Computed values

YBiO<sub>4</sub> [I4<sub>1</sub>/amd] by MACE-MPA-0 (machine-learned potential) → unit cell volume (Z = 4) 389.4 Å³
ScBN2 [Pmmn] by MACE-MPA-0 (machine-learned potential) (remark: doubtful: it relaxed to a cell whose proportions differ from the given one's by over 8%) → unit cell volume (Z = 2) 82.99 Å³
HfZrS2Te2 [Cm] by r2SCAN+D3(BJ)-ATM+SOC → unit cell volume 328.2 Å³, number of formula units Z 2, volume per atom 27.35 Å³
Y<sub>2</sub>ZnGa<sub>3</sub>Al<sub>4</sub> [P-4m2] by HSE → unit cell volume 191.0 Å³, number of formula units Z 1